DFT results

At the PBEsol+DMFT at 600 K with a fixed double counting, paramagnetic level, AlCrFe (space group P4/nmm) (double counting: fixed, kelvin: 600) shows a DMFT-calculated electronic gap of the paramagnet of 0.0 eV, a m*/m_DFT from DMFT of 2.60, a DMFT electronic specific heat coefficient per formula unit of 36.6 mJ/(mol K²), a DMFT local moment m_loc on long timescales of 1.30 Bohr magnetons and an instantaneous local moment from dynamical mean-field theory of 2.12 Bohr magnetons.

According to r2SCAN+DMFT at 600 K with a fixed double counting, paramagnetic, Al2CFe6 (space group Fm-3m) (double counting: fixed, bands: r2scan, kelvin: 600) has a DMFT-calculated electronic gap of the paramagnet of 0.0 eV, a largest long-lived local moment of the paramagnet along a single axis from dynamical mean-field theory of 0.75 Bohr magnetons and a largest equal-time local moment ⟨m_z²⟩^(1/2) from dynamical mean-field theory (DMFT) of 1.86 Bohr magnetons.

At the r2SCAN+DMFT at 600 K with a fixed double counting, paramagnetic level, Ca2Co3Ga3GeRu (space group Pmm2) (double counting: fixed, bands: r2scan, kelvin: 600) shows a DMFT-calculated electronic gap of the paramagnet of 0.0 eV, a m*/m_DFT from DMFT of 1.28, a DMFT electronic specific heat coefficient per formula unit of 15.4 mJ/(mol K²), a largest long-lived local moment of the paramagnet along a single axis from dynamical mean-field theory of 0.23 Bohr magnetons and a largest equal-time local moment ⟨m_z²⟩^(1/2) from dynamical mean-field theory (DMFT) of 1.45 Bohr magnetons.